{"compound": "RaBi2O4", "space_group": "C2/m, no. 12", "method": "r2SCAN+rVV10", "heat of formation [eV/atom]": -1.8}
{"compound": "TaNb2Ag6In3", "space_group": "Cmmm, no. 65", "method": "optB88-vdW", "remark": "doubtful: it includes the strain energy of another functional's geometry", "heat of formation [eV/atom]": 0.2}
{"compound": "BaSb2O6", "space_group": "P-31m", "method": "r2SCAN+rVV10", "heat of formation [eV/atom]": -2.1}
{"compound": "ScHf3N2", "space_group": "P-3m1, no. 164", "method": "r²SCAN", "heat of formation [eV/atom]": -1.3}
{"compound": "Y2Sc2BiTe3", "space_group": "Cmmm", "method": "LDA", "heat of formation [eV/atom]": -1.2}
{"compound": "Ag5BiF8", "space_group": "C2/m, no. 12", "method": "LDA", "remark": "doubtful: it includes the strain energy of another functional's geometry", "heat of formation [eV/atom]": -1.3}
{"compound": "MnFe", "space_group": "Pm-3m", "method": "RPA@PBEsol", "remark": "doubtful: it includes the strain energy of another functional's geometry", "heat of formation [eV/atom]": 0.1}
{"compound": "Cr2Am(P2O7)2", "space_group": "P-1, no. 2", "method": "r2SCAN+U", "heat of formation [eV/atom]": -2.6}